Task: estimate the optB88-vdW result for Ni2Al (Fd-3m, cubic).
Answer: DOS near E_F (about ±0.2 eV) 1.121 states/eV per atom

Q: What does DFT (LDA) give for ordered Mo1.5W0.5N (Pmm2, orthorhombic) (under uniaxial strain of -1% in the [001] direction)?
A: The DOS near E_F (about ±0.2 eV) is 0.371 states/eV per atom.